Calculated properties

Sc3Pt2In (P4/mmm) was studied in r²SCAN+SOC, where its unit cell volume (Z = 1) equals 116.0 Å³. Within rVV10, C₃HClS₃ (P2₁/c, #14) is found to have a unit-cell volume (32 atoms) of 563.1 Å³ and a volume per atom of 17.60 Å³. Within BEEF-vdW, δ-NbN is found to have a unit-cell volume (8 atoms) of 86.88 Å³. Within PBEsol, Ba₂Re₂O₉ (P4/nmm, #129) is found to have a unit cell volume (Z = 2) of 430.6 Å³ and a volume per atom of 16.56 Å³. Within r²SCAN+rVV10, Cd2SSe (P4/nmm) is found to have a unit cell volume of 172.0 Å³ and a number of atoms in the cell of 8. Within PET-OMat-S (machine-learned potential), Fe₆AlGe (P4/mmm, #123) is found to have a cell volume of 96.88 Å³ and a number of atoms in the cell of 8. KGaO₂ (Ima2, #46) was studied in r²SCAN, where its volume of the conventional unit cell equals 245.9 Å³ and its number of atoms in the cell equals 16. Within r²SCAN+U, La₅Cr₅O₁₄ (C2/c, #15) is found to have a cell volume (96 atoms) of 1171 Å³. Au₃InSb₂ (I4/mmm, #139) was studied in r²SCAN, where its cell volume V equals 277.6 Å³ and its number of atoms in the cell equals 12. Within rev-vdW-DF2, ordered Hf₀.₅Zr₀.₅O₂ (C2/m, #12) is found to have a cell volume (12 atoms) of 166.6 Å³. Sc₂O₂Se (P3̄m1, #164) was studied in r²SCAN+rVV10, where its volume of the unit cell (Z = 1) equals 70.98 Å³ and its volume per atom equals 14.20 Å³. Zn₆HfO₈ (Fm3̄m, #225) was studied in PBEsol, where its cell volume equals 638.1 Å³ and its number of formula units Z equals 4. Within HSE06, WCu₃ (Immm, #71) is found to have a volume of the unit cell (Z = 2) of 101.6 Å³. PbHgS₂ (I4/mcm, #140) was studied in PET-OMat-S (machine-learned potential), where its volume of the unit cell (Z = 4) equals 376.5 Å³ and its volume per atom equals 23.53 Å³. La₂Ag₃Au (Pmm2, #25) was studied in BEEF-vdW, where its conventional cell volume (Z = 1) equals 153.2 Å³. ZrTa₂AlC₂ (P6₃/mmc, #194) was studied in PET-OMAD-S (machine-learned potential), where its unit cell volume (Z = 2) equals 164.9 Å³. cubic perovskite SrNbO3 (Pm-3m) was studied in PBEsol, where its cell volume V equals 64.91 Å³, its number of atoms in the cell equals 5 and its volume per atom equals 12.98 Å³. Hf₂Zr₂C (P3̄m1, #164) was studied in rMS-RPBEl, where its cell volume V equals 95.54 Å³ and its number of formula units Z equals 1. Ta2W2CN3 (Fmm2) was studied in WC, where its unit cell volume (32 atoms) equals 335.9 Å³ and its volume per atom equals 10.50 Å³. normal spinel Mg₂TiO₄ (Fd3̄m, #227) was studied in r²SCAN, where its cell volume (Z = 8) equals 588.0 Å³. MgLaIrGe₂ (I4̄m2, #119) was studied in BLYP, where its volume of the conventional unit cell equals 211.2 Å³, its number of atoms in the cell equals 10 and its volume per atom equals 21.12 Å³. Within r²SCAN, Na₂Si₂O₅ (P2₁/c, #14) is found to have a cell volume V (36 atoms) of 466.2 Å³. Nb₄NiSi (P4/mcc, #124) was studied in r²SCAN, where its unit-cell volume equals 191.3 Å³, its number of atoms in the cell equals 12 and its volume per atom equals 15.94 Å³. InScN₂ (P6̄m2, #187) was studied in SevenNet-0 (machine-learned potential), where its unit cell volume equals 57.15 Å³, its number of formula units Z equals 1 and its volume per atom equals 14.29 Å³. Within PBEsol, cubic perovskite PbSnO₃ is found to have a volume of the unit cell of 67.25 Å³ and a number of atoms in the cell of 5. HgBi₃ (Pm3̄m, #221) was studied in LDA, where its conventional cell volume (4 atoms) equals 112.3 Å³. Within r²SCAN+rVV10, anti-Ruddlesden–Popper Ca₄As₂O (I4/mmm, #139) is found to have a unit cell volume (14 atoms) of 313.1 Å³ and a volume per atom of 22.36 Å³. Within PBE, RbGa₃S₅ (I2₁2₁2₁, #24) is found to have a volume of the unit cell of 878.0 Å³ and a number of atoms in the cell of 36. Within r²SCAN+rVV10, K₂NdErTe₄ (P2/m, #10) is found to have a unit cell volume (Z = 1) of 284.7 Å³. Sr₂GaNbO₆ (I4/m, #87) was studied in r²SCANh, where its unit cell volume equals 243.2 Å³ and its number of formula units Z equals 2. V₃Fe₅Zn₂ (P4/nmm, #129) was studied in r²SCAN, where its volume of the conventional unit cell equals 255.2 Å³, its number of formula units Z equals 2 and its volume per atom equals 12.76 Å³. RhAl₂ (Fm3̄m, #225) was studied in rSCAN, where its volume of the conventional unit cell (Z = 4) equals 198.8 Å³.